DFT results

| formula | symmetry | method | result |
|---|---|---|---|
| Na3LuF6 | R3 | GGA-PBEsol | unit-cell volume (hexagonal axes) 431.4 Å³; number of atoms in the cell 30; volume per atom 14.38 Å³ |
| Ba2AgO2F | R-3m | r²SCAN | unit-cell volume (hexagonal axes) 406.3 Å³; number of formula units Z 3; volume per atom 22.57 Å³ |